crystal; symmetry; theory; remark; ΔHf [eV atom⁻¹]
monoclinic TaAsP; Cm; PET-OMAD-S (machine-learned potential); -; -0.63
orthorhombic HfZr2TiO8; Imm2; SevenNet-0 (machine-learned potential); -; -3.31
monoclinic Nb2S5; C2/m; MACE-MPA-0 (machine-learned potential); -; -0.59
monoclinic CuAg2N; C2/m; r2SCAN; -; 0.65
K2Pt(PO4)2; P-3; r2SCAN; -; -2.01
tetragonal Ti3WIr2; P4/mmm; r2SCAN; -; -0.68
tetragonal Y2ThSiON4; I4/mcm; HSEsol; -; -2.17
LaInS2; R3m; LDA; doubtful: it includes the strain energy of another functional's geometry; -1.42
monoclinic scandium dioxide; C2/m; r2SCAN; -; -3.14
hexagonal TmCo6Ge6; P6/mmm; r2SCAN; -; -0.21
trigonal Mn2Ga2Se5; P-3m1; r2SCAN+rVV10; not the ground state; -0.79
Mg3Cd2ZnTe6; P-4m2; LDA; doubtful: it includes the strain energy of another functional's geometry; -0.57
orthorhombic CoPtGeSi; Pmc21; LDA; doubtful: it includes the strain energy of another functional's geometry; -0.57
triclinic Na4W5S20; P1; r2SCAN; -; -0.73
LaInIrO6; P-31c; r2SCAN; -; -1.87
tetragonal Ca2MgPt4Al3; P-4m2; r2SCAN; -; -1.05
tetragonal Mg5AgIn; P4/mmm; r2SCAN; -; -0.12
tetragonal SrNiRuGe2; I-4m2; r2SCAN+rVV10; -; -0.55
trigonal Sc4Cr2O9; P-3c1; r2SCAN+U; -; -3.37
tetragonal Sr2Zn3Ga4Al; P-4m2; r2SCAN; -; -0.42
CdAsP; C2; LDA; doubtful: it includes the strain energy of another functional's geometry; 0.11
hexagonal Y10NiAl3; P63/mmc; r2SCAN; -; -0.28
tetragonal CaHfPt; P4/nmm; r2SCAN+rVV10; -; -0.79
tetragonal PtCuO4; I41md; rev-vdW-DF2; doubtful: it includes the strain energy of another functional's geometry; -0.54